Calculated properties

CuGa3As2Te2 (space group P-4m2)
functional: r²SCAN+rVV10 and r²SCAN
mean electronic permittivity: 12.24